Crystal & Space group & Theory & Remark & K/μ & Longitudinal sound velocity [km s⁻¹] & Shear-wave speed cs [km s⁻¹] & Average speed of sound [km s⁻¹] & T_Debye [K] & Lower limit of lattice thermal conductivity [W/m·K] \\
\hline
CuCrO₄ & C2/c, no. 15 & r²SCAN & - & 1.15 & 3.22 & 2.05 & 2.25 & 275 & 0.68 \\
Sr₂Zn₂Ga₃ & C2/m, no. 12 & r²SCAN & metallic, and in good metals electrons carry most of the heat & 1.90 & 3.82 & 2.13 & 2.37 & 243 & 0.54 \\
MgGa₂GeN₄ & I-42m, no. 121 & r²SCAN & - & 1.80 & 7.73 & 4.37 & 4.86 & 640 & 1.8 \\
ZrPdAl & P-62c & r²SCAN & metallic, and in good metals electrons carry most of the heat & 2.37 & 5.69 & 2.96 & 3.31 & 379 & 0.95 \\
MnCo5Ga2 & I4/mmm & r²SCAN & metallic, and in good metals electrons carry most of the heat & 1.97 & 6.04 & 3.32 & 3.71 & 487 & 1.4 \\
La3CuSiS7 & P63 & r²SCAN & - & 1.90 & 5.02 & 2.79 & 3.11 & 327 & 0.74 \\
Mg6GeO8 & Fm-3m & r²SCAN & - & 1.34 & 8.80 & 5.38 & 5.94 & 826 & 2.4 \\
BaSrPdCu & R3m, no. 160 & r2SCAN+rVV10 & metallic, and in good metals electrons carry most of the heat & 2.59 & 2.73 & 1.38 & 1.54 & 142 & 0.29 \\
Zr₃Pt₃Zn₂Al & Amm2, no. 38 & r²SCAN & metallic, and in good metals electrons carry most of the heat & 2.86 & 4.71 & 2.30 & 2.59 & 296 & 0.77 \\
HfPt6In & P4/mmm & r²SCAN & metallic, and in good metals electrons carry most of the heat & 2.72 & 4.27 & 2.12 & 2.38 & 280 & 0.74 \\
C₂₄H₁₆F₄I₂N₂ & P-1, no. 2 & r2SCAN+rVV10 & - & 2.26 & 3.53 & 1.86 & 2.08 & 279 & 0.82 \\
AgNiF₃ & Pnma, no. 62 & r2SCAN+U & - & 3.96 & 4.75 & 2.06 & 2.33 & 302 & 0.93 \\
Sc₂HfP₂ & P4/mbm, no. 127 & r²SCAN & metallic, and in good metals electrons carry most of the heat & 1.42 & 6.00 & 3.62 & 4.00 & 455 & 1.1 \\
YPt₃Al₂ & P6₃/mmc, no. 194 & r²SCAN & metallic, and in good metals electrons carry most of the heat & 2.13 & 4.59 & 2.47 & 2.75 & 318 & 0.80 \\
Ca₄Zr₃TaN₈ & R-3m, no. 166 & r²SCAN & metallic, and in good metals electrons carry most of the heat & 1.31 & 7.99 & 4.91 & 5.42 & 688 & 1.8 \\
Cs₃AlO₃ & P2₁/c, no. 14 & r²SCAN & - & 2.53 & 2.83 & 1.44 & 1.62 & 167 & 0.39 \\
Cr₃C₂ & Pnma, no. 62 & r²SCAN & metallic, and in good metals electrons carry most of the heat & 1.31 & 8.49 & 5.22 & 5.76 & 827 & 2.4 \\
GdCl3·6H2O & P2/c & r2SCAN+rVV10 & - & 2.47 & 4.02 & 2.06 & 2.31 & 310 & 0.92 \\
Cu₃Zn₂ & C2/m, no. 12 & r²SCAN & metallic, and in good metals electrons carry most of the heat & 3.22 & 4.75 & 2.22 & 2.50 & 323 & 0.96 \\
Ca₂PdIn & P4/mmm, no. 123 & r²SCAN & metallic, and in good metals electrons carry most of the heat & 2.25 & 3.86 & 2.04 & 2.28 & 233 & 0.52 \\
Ni₁₃Pd₂ & P-1, no. 2 & r²SCAN & metallic, and in good metals electrons carry most of the heat & 3.11 & 5.49 & 2.60 & 2.93 & 388 & 1.2 \\
NdRu4Sb12 & Im-3 & r²SCAN & metallic, and in good metals electrons carry most of the heat & 1.92 & 4.63 & 2.57 & 2.86 & 296 & 0.66 \\
ordered Sr₀.₂₅Ca₀.₇₅Te & Cmmm, no. 65 & r2SCAN+rVV10 & - & 1.54 & 4.09 & 2.41 & 2.67 & 248 & 0.48 \\
RhSbF₆ & Fm-3m, no. 225 & r²SCAN & - & 2.82 & 5.90 & 2.89 & 3.25 & 371 & 0.96 \\